formula; space group; functional; result
FeCo2O4; Fd-3m; PBEsol; "unit cell volume (56 atoms) 523.3 Å³; volume per atom 9.345 Å³"
BaAg3AlSi; P-6m2; PBEsol; unit cell volume (6 atoms) 124.1 Å³
Hf2MoS5Se3W; Pm, no. 6; PBE+D3(BJ); "unit cell volume 241.8 Å³; number of formula units Z 1"
Ba2NiO6Sb; Fm-3m, no. 225; r2SCAN+U; "unit cell volume (40 atoms) 531.6 Å³; volume per atom 13.29 Å³"
CuHZr; P4/nmm, no. 129; r2SCAN; "unit cell volume 73.20 Å³; number of atoms in the cell 6; volume per atom 12.20 Å³"
C19H16ClNO; P-1, no. 2; r2SCAN+rVV10; "unit cell volume (Z = 2) 722.0 Å³; volume per atom 9.500 Å³"
NiO4Sr2; I4/mmm, no. 139; r2SCAN; unit cell volume (Z = 2) 177.8 Å³
cubic F6K2Si; -; PBE0; "unit cell volume 550.1 Å³; number of atoms in the cell 36; volume per atom 15.28 Å³"
GeRu; Pnma, no. 62; r2SCAN; "unit cell volume (8 atoms) 117.6 Å³; volume per atom 14.71 Å³"
SSeV; P6_3mc, no. 186; LDA; "unit cell volume (Z = 2) 104.6 Å³; volume per atom 17.43 Å³"
Ge3Sn; C2/m, no. 12; PBEsol; "unit cell volume 411.0 Å³; number of formula units Z 4"
CMn2; Pbcn, no. 60; r2SCAN; "unit cell volume 125.9 Å³; number of atoms in the cell 12; volume per atom 10.49 Å³"
B4Mn; P4_2/nmc, no. 137; r2SCAN; "unit cell volume 70.90 Å³; number of atoms in the cell 10"
Ti3NbAl12; Im-3m; OFR2; "unit cell volume 492.3 Å³; number of formula units Z 2"
TaNb3As2N2; Cm; PBEsol; "unit cell volume 220.5 Å³; number of formula units Z 2"
hexagonal close-packed Li; -; RPBE+D3; unit cell volume (2 atoms) 40.30 Å³
LaAu3; P63/mmc; PET-OMat-S (machine-learned potential); unit cell volume (Z = 2) 185.0 Å³
O64Sc31Tl; Cm, no. 8; r2SCAN; "unit cell volume 2037 Å³; number of formula units Z 2"
NaSn2I5; Cmcm; r2SCAN; "unit cell volume 1428 Å³; number of formula units Z 4; volume per atom 44.63 Å³"
KNaO3Se; P-3m1, no. 164; r2SCAN; unit cell volume (Z = 2) 188.5 Å³
trigonal Te; P3121; PBE+rVV10L; unit cell volume (3 atoms) 100.3 Å³
AgCuHf2K2Te6; Amm2, no. 38; SevenNet-0 (machine-learned potential); unit cell volume (24 atoms) 738.5 Å³
ordered In0.75Al0.25N; P3m1, no. 156; PBE; "unit cell volume 117.4 Å³; number of atoms in the cell 8"
CaLi2S6Y3; C2/m, no. 12; PBEsol; unit cell volume (Z = 2) 485.9 Å³